At the r2SCAN level, Rb₂O₉ (C2) shows an energy of formation of -0.34 eV/atom.
At the HSEsol level, Rb₃W₂Cl₉ (P6₃/mmc) shows a calculated band gap of 2.04 eV.
According to HSE06, RbKO (P4/nmm) has a calculated band gap of 3.21 eV.
At the r2SCAN level, W₂O₃N₂ (P2/c) shows a net moment of 0.00 μB/atom.